We ran PBEsol on Pb2Rh3Se2 in R-3m, #166 and found that its volume of the conventional unit cell (hexagonal axes, 21 atoms) is 409.4 Å³. We ran PBEsol on FePt2Co in P4/mmm and found that its unit cell volume (Z = 1) is 52.67 Å³. We ran PET-OMAD-S (machine-learned potential) on ZrN in P-6m2, #187 and found that its unit-cell volume is 24.10 Å³, its number of formula units Z is 1 and its volume per atom is 12.05 Å³. We ran MACE-MPA-0 (machine-learned potential) on TiZrBa2O6 in Fm-3m, #225 and found that its cell volume V is 568.7 Å³ and its number of formula units Z is 4.